Ti3Ga4 (space group I4/mmm) by DFT (r2SCAN) => free-carrier plasma frequency 3.56 eV, RMS Fermi velocity 3.33 ×10⁵ m/s, resistivity–mean free path product (ρλ) 13.9 ×10⁻¹⁶ Ω m², lowest plasma frequency ω_p 3.01 eV, largest intraband plasma frequency 4.47 eV, product of bulk resistivity and mean free path (ρ_0λ) along the optimal axis 9.45 ×10⁻¹⁶ Ω m²
dysprosium platinum germanide (DyPtGe2) (space group Immm) by DFT (r2SCAN) => free-carrier plasma frequency 3.43 eV, RMS Fermi velocity 5.66 ×10⁵ m/s, resistivity–mean free path product (ρλ) 25.7 ×10⁻¹⁶ Ω m², lowest plasma frequency ω_p 2.43 eV, largest intraband plasma frequency 4.17 eV, product of bulk resistivity and mean free path (ρ_0λ) along the optimal axis 18.5 ×10⁻¹⁶ Ω m²
BaCaPt2Sn2 intermetallic (space group P-3m1) by DFT (r2SCAN) => free-carrier plasma frequency 4.25 eV, RMS Fermi velocity 4.94 ×10⁵ m/s, resistivity–mean free path product (ρλ) 15.6 ×10⁻¹⁶ Ω m², lowest plasma frequency ω_p 1.65 eV, largest intraband plasma frequency 5.07 eV, product of bulk resistivity and mean free path (ρ_0λ) along the optimal axis 11.3 ×10⁻¹⁶ Ω m²
nickel gallium germanide (Ni15GaGe4) (space group P4/mmm) by DFT (r2SCAN) => free-carrier plasma frequency 1.82 eV, RMS Fermi velocity 1.62 ×10⁵ m/s, resistivity–mean free path product (ρλ) 30.1 ×10⁻¹⁶ Ω m², lowest plasma frequency ω_p 1.56 eV, largest intraband plasma frequency 1.93 eV, product of bulk resistivity and mean free path (ρ_0λ) along the optimal axis 25.5 ×10⁻¹⁶ Ω m²
Ag3In2Sn2 intermetallic (space group C2/m) by DFT (r2SCAN) => free-carrier plasma frequency 5.60 eV, RMS Fermi velocity 9.31 ×10⁵ m/s, resistivity–mean free path product (ρλ) 16.0 ×10⁻¹⁶ Ω m², lowest plasma frequency ω_p 5.30 eV, largest intraband plasma frequency 5.88 eV, product of bulk resistivity and mean free path (ρ_0λ) along the optimal axis 14.4 ×10⁻¹⁶ Ω m²
Nb3Mn (space group Cmcm) by DFT (r2SCAN) => free-carrier plasma frequency 3.99 eV, RMS Fermi velocity 3.45 ×10⁵ m/s, resistivity–mean free path product (ρλ) 11.6 ×10⁻¹⁶ Ω m², lowest plasma frequency ω_p 3.29 eV, largest intraband plasma frequency 4.82 eV, product of bulk resistivity and mean free path (ρ_0λ) along the optimal axis 7.96 ×10⁻¹⁶ Ω m²
yttrium nickel gold oxide (YNi4Au3O12) (space group Im-3) by r2SCAN+U => free-carrier plasma frequency 2.46 eV, RMS Fermi velocity 3.82 ×10⁵ m/s, resistivity–mean free path product (ρλ) 33.9 ×10⁻¹⁶ Ω m², charge-current spin polarization P_j 100 %
iron cobalt germanide (Fe12CoGe3) (space group Pm-3m) by DFT (r2SCAN) => free-carrier plasma frequency 4.84 eV, RMS Fermi velocity 4.03 ×10⁵ m/s, resistivity–mean free path product (ρλ) 11.5 ×10⁻¹⁶ Ω m², charge-current spin polarization P_j 78 %
strontium palladium bismuth phosphide (SrPd7Bi2P2) (space group C2/m) by DFT (r2SCAN) => free-carrier plasma frequency 3.70 eV, RMS Fermi velocity 5.08 ×10⁵ m/s, resistivity–mean free path product (ρλ) 19.5 ×10⁻¹⁶ Ω m², lowest plasma frequency ω_p 2.78 eV, largest intraband plasma frequency 4.31 eV, product of bulk resistivity and mean free path (ρ_0λ) along the optimal axis 14.6 ×10⁻¹⁶ Ω m²
Sc3C2F (space group Immm) by DFT (r2SCAN) => free-carrier plasma frequency 0.52 eV, RMS Fermi velocity 2.47 ×10⁵ m/s, resistivity–mean free path product (ρλ) 479 ×10⁻¹⁶ Ω m², lowest plasma frequency ω_p 0.45 eV, largest intraband plasma frequency 0.63 eV, product of bulk resistivity and mean free path (ρ_0λ) along the optimal axis 342 ×10⁻¹⁶ Ω m²
Ca2Pt4GeSb3 (space group P-4m2) by DFT (r2SCAN) => free-carrier plasma frequency 4.61 eV, RMS Fermi velocity 5.89 ×10⁵ m/s, resistivity–mean free path product (ρλ) 14.8 ×10⁻¹⁶ Ω m², lowest plasma frequency ω_p 3.74 eV, largest intraband plasma frequency 4.99 eV, product of bulk resistivity and mean free path (ρ_0λ) along the optimal axis 12.9 ×10⁻¹⁶ Ω m²
Hf2Zn2Sn intermetallic (space group Cmmm) by DFT (r2SCAN) => free-carrier plasma frequency 3.70 eV, RMS Fermi velocity 4.66 ×10⁵ m/s, resistivity–mean free path product (ρλ) 18.2 ×10⁻¹⁶ Ω m², lowest plasma frequency ω_p 3.47 eV, largest intraband plasma frequency 4.09 eV, product of bulk resistivity and mean free path (ρ_0λ) along the optimal axis 17.6 ×10⁻¹⁶ Ω m²
zirconium vanadium tin carbide (Zr2V4Sn3C3) (space group C2/c) by DFT (r2SCAN) => free-carrier plasma frequency 1.92 eV, RMS Fermi velocity 1.98 ×10⁵ m/s, resistivity–mean free path product (ρλ) 29.3 ×10⁻¹⁶ Ω m², lowest plasma frequency ω_p 1.06 eV, largest intraband plasma frequency 2.26 eV, product of bulk resistivity and mean free path (ρ_0λ) along the optimal axis 21.7 ×10⁻¹⁶ Ω m²
Ti2Cu4Zn intermetallic (space group Immm) by DFT (r2SCAN) => free-carrier plasma frequency 4.48 eV, RMS Fermi velocity 4.25 ×10⁵ m/s, resistivity–mean free path product (ρλ) 11.1 ×10⁻¹⁶ Ω m², lowest plasma frequency ω_p 2.54 eV, largest intraband plasma frequency 6.50 eV, product of bulk resistivity and mean free path (ρ_0λ) along the optimal axis 5.56 ×10⁻¹⁶ Ω m²
Ba12Pd5Cu (space group C2/m) by r2SCAN+rVV10 => free-carrier plasma frequency 2.07 eV, RMS Fermi velocity 3.61 ×10⁵ m/s, resistivity–mean free path product (ρλ) 43.5 ×10⁻¹⁶ Ω m², lowest plasma frequency ω_p 1.82 eV, largest intraband plasma frequency 2.47 eV, product of bulk resistivity and mean free path (ρ_0λ) along the optimal axis 32.3 ×10⁻¹⁶ Ω m²
barium gold phosphide (Ba6Au2P) (space group Pnnm) by DFT (r2SCAN) => free-carrier plasma frequency 1.47 eV, RMS Fermi velocity 2.25 ×10⁵ m/s, resistivity–mean free path product (ρλ) 55.3 ×10⁻¹⁶ Ω m², lowest plasma frequency ω_p 1.25 eV, largest intraband plasma frequency 1.71 eV, product of bulk resistivity and mean free path (ρ_0λ) along the optimal axis 45.7 ×10⁻¹⁶ Ω m²